First-principles data

W2Ru5Cu (space group Amm2) / vdW-DF3-opt2 / volume of the conventional unit cell (Z = 2): 221.5 Å³
monoclinic Bi2TlO4F (space group C2/m, #12) / DFT-r2SCAN / cell volume (Z = 2): 234.7 Å³
La4GeC4 (space group I-42d) / DFT-r2SCAN / unit cell volume: 729.4 Å³ / number of formula units Z: 4 / volume per atom: 20.26 Å³
triclinic Ti3Ta4W2 (space group P-1, #2) / DFT-r2SCAN / conventional cell volume (18 atoms): 308.3 Å³
cubic SrRuO3 / DFT-PBEsol / volume of the unit cell (Z = 1): 59.76 Å³ / volume per atom: 11.95 Å³
orthorhombic In2GeO2 (space group Cmcm, #63) / DFT-r2SCAN / volume of the unit cell (Z = 24): 2322 Å³ / volume per atom: 19.35 Å³
monoclinic Hg2Cd2TeS3 (space group C2, #5) / r2SCAN+rVV10 / unit cell volume: 438.6 Å³ / number of formula units Z: 2
triclinic Cs8Pb7SnO12 (space group P1, #1) / DFT-HSE06 / conventional cell volume: 961.8 Å³ / number of formula units Z: 1